Calculated properties

When TlBiPa$_2$O$_8$ (I-4, no. 82) is calculated with r2SCAN shifted to the HSE06 gap, the calculated onset above band gap is 1.06 eV, the onset of direct absorption at 10 per μm is 3.80 eV, the direct absorption at 589 nm is 0.00 per μm and the efficiency of an ideal solar cell 0.5 μm thick by direct absorption is 0.7 %.